DFT results

compound	symmetry	method	remark	result
KP	P2₁2₁2₁, no. 19	r²SCAN+rVV10 and r²SCAN	signs depend on the cell's orientation	piezo constant e14 0.08 C/m2; piezo constant e25 0.26 C/m2; piezo constant e36 -0.10 C/m2
Ti₂Ru₃Sb₂	R3m, no. 160	DFT (r2SCAN)	signs depend on the cell's orientation	piezo constant e15 0.60 C/m2; piezo constant e22 1.01 C/m2; piezo constant e31 0.19 C/m2; piezo constant e33 -0.78 C/m2
TaMnCoAl	F-43m, no. 216	DFT (r2SCAN)	signs depend on the cell's orientation	piezo constant e14 -0.60 C/m2